{"formula": "GaNb3O9", "sg": "Pmc21", "xc": "GW (G0W0 from r2SCAN)", "calculated least direct gap [eV]": 4.29, "quasiparticle weight at valence top": 0.74, "quasiparticle weight at conduction bottom": 0.79, "calculated band gap with spin-orbit coupling [eV]": 4.26, "calculated least direct gap with spin-orbit coupling [eV]": 4.29}
{"formula": "TlAg3TiSe4", "sg": "P-43m", "xc": "r2SCAN + spin-orbit coupling", "r2SCAN gap with the coupling [eV]": 1.41}
{"formula": "Zr2Ta2AgAu", "sg": "P4mm", "xc": "DFT-HSE06", "volume [Å³/atom]": 19.2}
{"formula": "Mg5RhAu4", "sg": "P4/mmm", "xc": "DFT-r2SCAN", "mean Bader charge (Mg) [e]": 1.61, "mean Bader charge (Rh) [e]": -1.74, "mean Bader charge (Au) [e]": -1.58}
{"formula": "Sc0.5Lu1.5Si2O7", "sg": "C2/m", "case": "disordered solid solution", "xc": "DFT-HSE06", "calculated band gap [eV]": 6.59}
{"formula": "RuIn3", "sg": "P42/mnm", "case": "+2.4% [110] uniaxial strain", "xc": "mBJ", "calculated smallest direct gap [eV]": 0.605}
{"formula": "spinel CoCr2O4", "sg": "Fd-3m", "measured": "density 5.14 g/cm³ (cubic)", "xc": "r2SCAN+U", "energy above hull [meV/atom]": 0.0, "density [g/cm³]": 5.18}
{"formula": "Ag3Ge5P6", "sg": "I-43m", "case": "carriers: holes", "xc": "HSE06 with spin-orbit coupling where it matters, at 300 K", "density-of-states mass of the holes in HSE06 [mₑ]": 5.22}
{"formula": "Mg2Pd6B", "sg": "Fm-3m", "case": "-1.5% [110] uniaxial strain", "xc": "SevenNet-l3i5 (machine-learned potential)", "volume [Å³/atom]": 15.0}
{"formula": "HP2-SiS2", "xc": "DFT-r2SCAN", "static dielectric constant": 6.1}
{"formula": "PbF3", "case": "(001)-oriented slab, thickness t ≈ 9 Å", "xc": "HISS", "calculated band gap [eV]": 4.07}
{"formula": "beta-PbTeO3", "case": "mobile electrons", "xc": "HSE06 + spin-orbit coupling", "Seebeck coefficient at 600 K (doping 1e+18 per cm³) [μV/K]": -670, "Seebeck coefficient at 600 K (doping 1e+19 per cm³) [μV/K]": -472, "Seebeck coefficient at 600 K (doping 1e+20 per cm³) [μV/K]": -279, "Seebeck coefficient at 600 K (doping 1e+21 per cm³) [μV/K]": -108}
{"formula": "Ba4LaTiNb3O15", "sg": "P3m1", "xc": "DFT-r2SCAN", "gap slope with pressure [meV/GPa]": 14.0, "calculated gap slope with log volume [eV]": -1.83, "calculated least direct gap slope with log volume [eV]": -1.73, "hydrostatic bulk modulus [GPa]": 131}
{"formula": "perovskite RbMnF3", "sg": "Pm-3m", "xc": "DFT-PBE", "formation energy [eV/atom]": -2.55}
{"formula": "In2Al2N3As", "sg": "Pmm2", "xc": "DFT-PBEsol", "lowest optical phonon at the zone centre (negative if imaginary) [cm⁻¹]": 66.17}
{"formula": "BiSc3S2Te4", "sg": "R3m", "xc": "rVV10", "electron effective mass [m_e]": 0.80}
{"formula": "Ca2Pt2Ag(101) surface", "sg": "Immm", "case": "terminated by half a layer of Ag, with Ca beneath", "xc": "DFT-r2SCAN", "outer atoms move out from slab middle (Ag) [Å]": -0.18}
{"formula": "CsK2AsF6", "sg": "P21/c", "xc": "DFT-r2SCAN", "electron density of states mass [m_e]": 4.3, "effective density of conduction states at 300 K [per cm³]": 2.3e+20, "distance to the next conduction band [eV]": 0.00, "hole mass [m_e]": 7.8, "hole density of states mass [m_e]": 13, "effective density of valence states at 300 K [per cm³]": 1.2e+21}
{"formula": "Ba3W2O9", "sg": "R-3c", "case": "As(W) defect, sublattice concentration 1/4", "xc": "DFT-HSE06", "calculated widest gap near the Fermi level [eV]": 4.039, "calculated gap between filled and empty levels [eV]": 1.004, "net spin moment of the cell [μB]": 1, "largest spin moment on one atom [μB]": 0.262}
{"formula": "CrCl3·6H2O", "sg": "C2/c", "xc": "DFT-HSE06", "sizes of the largest moments within atomic spheres (Cr) [μB]": 2.49}
{"formula": "YbNi2B2C(100) surface", "sg": "I4/mmm", "case": "film thickness 5.2 Å", "xc": "MS0", "density of states within about 0.2 eV of the Fermi level [states/eV per atom]": 0.338}
{"formula": "CoNiAl2", "sg": "P4/mmm", "case": "fixed CoNiZn2 cell", "xc": "DFT-HSE06", "lowest optical phonon at the zone centre (negative if imaginary) [cm⁻¹]": 197.6}
{"formula": "Ba3Lu4O9", "sg": "R3", "xc": "r2SCAN+rVV10", "static dielectric constant": 25.6}
{"formula": "LuRuGe", "sg": "Pnma", "xc": "DFT-r2SCAN", "mean Bader charge (Lu) [e]": 1.60, "mean Bader charge (Ru) [e]": -1.06, "mean Bader charge (Ge) [e]": -0.54}
{"formula": "MgZr2Ti", "sg": "P4/mmm", "xc": "DFT-r2SCAN", "shear modulus [GPa]": 39.9, "Young's modulus [GPa]": 102, "Poisson ratio": 0.28, "density [g/cm³]": 4.88, "hydrostatic bulk modulus [GPa]": 75.4, "universal anisotropy index": 0.80}
{"formula": "La3Ni2", "sg": "C2/m", "xc": "DFT-r2SCAN", "mean Bader charge (La) [e]": 0.86, "mean Bader charge (Ni) [e]": -1.30}
{"formula": "LaMg5Pd2", "sg": "Immm", "xc": "DFT-r2SCAN", "volume [Å³/atom]": 22.1}
{"formula": "Ti3C2H", "sg": "R3m", "xc": "PBEsol+DMFT at 600 K with a fixed double counting, paramagnetic", "paramagnet's gap by DMFT [eV]": 0.0, "mass enhancement by DMFT": 1.13, "electronic heat capacity coefficient γ by DMFT, per formula unit [mJ/(mol K²)]": 6.6, "largest instantaneous local moment along one axis by DMFT [μB]": 1.56, "paramagnet's largest lasting local moment along one axis by DMFT [μB]": 0.10}
{"formula": "Cu4MnSi2S7", "sg": "C2", "case": "at 300 K", "xc": "DFT-r2SCAN", "lattice thermal conductivity [W/(m K)]": 4.5, "isotopically pure lattice thermal conductivity [W/(m K)]": 4.5, "lattice thermal conductivity in 100 nm grains [W/(m K)]": 1.9, "lattice thermal diffusivity [mm²/s]": 2.2, "isochoric heat capacity [MJ/(m³ K)]": 2.02, "heat capacity weighted anharmonic linewidth percent of frequency": 3.2}
{"formula": "ordered GaP0.25As0.25Sb0.5", "sg": "Pmm2", "case": "+1.5% [010] uniaxial strain", "xc": "vdW-DF3-opt2", "remark": "without LO-TO splitting", "highest zone-center phonon [cm-1]": 310}
{"formula": "W3Al", "sg": "Cmcm", "xc": "DFT-r2SCAN", "electrons per atom (filled shells, W 5d)": 5.0, "band centre from the Fermi level (filled shells, W 5d) [eV]": -3.01, "electrons per atom (filled shells, Al 3p)": 2.4, "band centre from the Fermi level (filled shells, Al 3p) [eV]": -4.14}
{"formula": "NaLiGe2Cl6", "sg": "R3", "xc": "DFT-r2SCAN", "remark": "without LO-TO splitting", "highest zone-center phonon [cm-1]": 324}